Formula & Space group & Case & Functional & Result \\
\hline
C1 Ge4 Si1 & P3m1 & at 4.5 GPa & LDA & density of states within about 0.2 eV of the Fermi level 0.088 states/eV per atom \\
Mg5 Zr3 & P4/mmm & - & r2SCAN & states at the Fermi level per eV per atom of its element (Zr 4d) 0.73 \\